Simulation summary

Crystal  Symmetry  Method  Result
Hf2ZrTe3S2Se  Cm, no. 8  rVV10  unit cell volume 510.2 Å³; number of atoms in the cell 18
Mg2Cu3Zn  R-3m, no. 166  r²SCAN  unit cell volume (hexagonal axes, 18 atoms) 259.7 Å³